Calculated properties

Calculations on ZnSi7P2 (P-4m2) (carriers: electrons) with hybrid DFT (HSE06) (remark: or more) yield a maximum eigenvalue of the electron effective mass tensor at the HSE06 level of 50 m_e.